Simulation summary

At the r2SCAN level, La2OS2 [Pnma] shows a r2SCAN gap without the coupling of 2.54 eV. At the r2SCAN level, Sb5O7I [P-62c] shows a r2SCAN gap without the coupling of 2.93 eV. In the lab, Sb5O7I (2MC, P21/c) shows an optical gap of 3.3 eV (single crystal, 298 K, optical absorption edge). At the r2SCAN level, ordered Rb0.5K1.5Te [P-4m2] shows a r2SCAN gap without the coupling of 2.50 eV. At the r2SCAN level, ZrNF [P2_1/c] shows a r2SCAN gap without the coupling of 2.57 eV.